{"formula": "Ni3SrO6", "sg": "R3, no. 146", "xc": "r2SCAN+rVV10", "volume of the unit cell (hexagonal axes, Z = 3) [Å³]": 306.3, "volume per atom [Å³]": 10.21}
{"formula": "Ga3InAlP5", "sg": "Cm, no. 8", "xc": "HSE06 hybrid DFT", "cell volume [Å³]": 855.8, "number of formula units Z": 4}
{"formula": "RhNi3Mg4", "sg": "R-3m, no. 166", "xc": "r2SCAN meta-GGA", "unit-cell volume (hexagonal axes) [Å³]": 333.8, "number of atoms in the cell": 24}
{"formula": "Pb4Sn5Si", "sg": "R3m, no. 160", "xc": "DFT-LDA", "volume of the unit cell (hexagonal axes) [Å³]": 993.6, "number of atoms in the cell": 30, "volume per atom [Å³]": 33.12}